Pt3SSe3Te2 (P3m1)
functional: rVV10
volume of the conventional unit cell (Z = 1): 207.2 Å³

CoCuRb2F6 (C2/m)
functional: PBE+U
conventional cell volume: 304.8 Å³
number of atoms in the cell: 20

GeSi4C4Sn (R3m)
functional: revPBE+D3(BJ)
cell volume (hexagonal axes): 383.4 Å³
number of atoms in the cell: 30

BiScS3 (R3c)
functional: BLYP
volume of the unit cell (hexagonal axes): 768.2 Å³
number of formula units Z: 6
volume per atom: 25.61 Å³

CuPt2W (P4/mmm)
functional: DFT-HSE06
cell volume (Z = 1): 57.51 Å³

RuRhCo (I4mm)
functional: PET-OMat-S (machine-learned potential)
unit cell volume (Z = 2): 77.18 Å³

Al3B5Sb5As3 (P3m1)
functional: mBEEF
volume of the unit cell: 320.1 Å³
number of atoms in the cell: 16

AlB5As6 (Amm2)
functional: PBE+D3(BJ)
unit cell volume: 444.5 Å³
number of formula units Z: 2